DFT results

Si: silicon with 1 C and 1 P added, and 3 Si removed, in charge state +1, structure b857c0 | DFT-r2SCAN | energy relative to the initial configuration: -0.79 eV